{"compound": "HfSiO4", "space_group": "No. 65", "method": "vdW-DF3-opt1", "cell volume [Å³]": 121.9, "number of formula units Z": 2}
{"compound": "Sc2Zr6Ga3C4Cl", "space_group": "No. 187", "method": "r2SCAN", "cell volume [Å³]": 266.6, "number of formula units Z": 1}
{"compound": "AgAl2O3Cl", "space_group": "No. 8", "method": "r2SCAN", "cell volume (Z = 2) [Å³]": 204.7}
{"compound": "Ti3Mn3Cr2", "space_group": "No. 166", "method": "PBEsol", "cell volume (hexagonal axes) [Å³]": 293.5, "number of atoms in the cell": 24}
{"compound": "VW2", "space_group": "No. 12", "method": "SevenNet-0 (machine-learned potential)", "cell volume (Z = 4) [Å³]": 183.3}
{"compound": "CuCrVSe4", "space_group": "Imma", "method": "r2SCAN+rVV10", "cell volume [Å³]": 552.4, "number of atoms in the cell": 28}
{"compound": "Sc4Pd3In", "space_group": "No. 166", "method": "r2SCAN", "cell volume (hexagonal axes) [Å³]": 455.3, "number of formula units Z": 3}
{"compound": "BaMg2F6", "space_group": "No. 227", "method": "r2SCAN", "cell volume (Z = 8) [Å³]": 992.2, "volume per atom [Å³]": 13.78}
{"compound": "MgAu2Sn3", "space_group": "No. 115", "method": "r2SCAN", "cell volume [Å³]": 141.9, "number of atoms in the cell": 6}
{"compound": "Sc3In3HfSe8", "space_group": "No. 166", "method": "MACE-MPA-0 (machine-learned potential)", "cell volume (hexagonal axes) [Å³]": 1225, "number of atoms in the cell": 45, "volume per atom [Å³]": 27.22}
{"compound": "ScGa2BP4", "space_group": "No. 6", "method": "PBEsol", "cell volume (8 atoms) [Å³]": 152.8, "volume per atom [Å³]": 19.10}
{"compound": "Cu2Sn", "space_group": "No. 129", "method": "r2SCAN", "cell volume [Å³]": 94.14, "number of atoms in the cell": 6}
{"compound": "B5Al2Sb7", "space_group": "No. 119", "method": "PET-OMat-S (machine-learned potential)", "cell volume (Z = 2) [Å³]": 598.6}
{"compound": "Ga2Al2PAs3", "space_group": "No. 42", "method": "WC", "cell volume [Å³]": 714.8, "number of atoms in the cell": 32, "volume per atom [Å³]": 22.34}
{"compound": "BaCuB2O5", "space_group": "No. 5", "method": "r2SCAN0", "cell volume [Å³]": 233.8, "number of formula units Z": 2, "volume per atom [Å³]": 12.99}
{"compound": "WC-type TaC", "space_group": "P-6m2", "method": "PET-OMAD-S (machine-learned potential)", "cell volume (Z = 1) [Å³]": 22.64, "volume per atom [Å³]": 11.32}